DFT results

formula; symmetry; theory; remark; total spin moment [μB/formula unit]
SiSe; Cmc21; r2SCAN+D4; -; 0.00
Ba1 Ca1 Pb1; F4̄3m, cubic; DFT-HSE06; -; 0.00
Cr1 F8 Sc2; C2/m, monoclinic; r2SCAN+rVV10; -; 4.00
Cs1 Fe1 Ge2 O6; I4₁/a, tetragonal; r2SCAN+U; -; 0.00
Se1 Te1 V1; P2/m, monoclinic; HSE06+D3(BJ); another spin order may be lower; 1.26
KSbTeSe; P21/c; vdW-DF-cx; -; 0.00
Ba3 Mn2 O7; I4/mmm, tetragonal; PBE+U; other calculations of this phase find no net moment; 7.2
F6 Pb1 Tl2; P3̄m1, trigonal; DFT-HSE06; -; 0.00
CrVF8; P-1; r2SCAN+U+rVV10; -; 0.00
IrTaNbO7; P21/c; r2SCAN+rVV10; -; 0.00
Cu1 Pd1 Rb1 Te5; P2₁/m, monoclinic; DFT-r2SCAN; -; 0.00
magnesium metagermanate; C2/m, monoclinic; DFT-PBEsol; -; 0.00
Cl6 Cu2 Pd1; C2/m, monoclinic; r2SCAN+rVV10; -; 0.00
Mn3F8; Cc; r2SCAN+U+rVV10; -; 13.00
Al5 B1 Be19 Fe5; R3m, rhombohedral; DFT-r2SCAN; -; 0.00
CoNi2Ga; P4/mmm; DFT-PBEsol; -; 1.85